compound & space group & case & theory & remark & result \\
\hline
GaSrSbO$_{5}$ & C2/c & conduction-band electrons & r2SCAN with spin–orbit coupling & - & S at carrier concentration 1e+18 cm⁻³ and T = 300 K -357 μV K⁻¹; S at carrier concentration 1e+19 cm⁻³ and T = 300 K -172 μV K⁻¹; S at carrier concentration 1e+20 cm⁻³ and T = 300 K -49 μV K⁻¹ \\
amorphous In15Sb5Se80 & - & - & r2SCAN+rVV10 & a learned potential made the glass & mass density 4.879 g/cm3; Young's modulus 20.245 GPa; mean coordination number ⟨r⟩ 2.833; bond length averaged over all bonds 2.591 Å; energy of formation -0.175 eV/atom \\